Computed values

Within MS0, MgLaCu2Sb2 (space group P-3m1) is found to have a cell volume of 126.2 Å³ and a number of atoms in the cell of 6.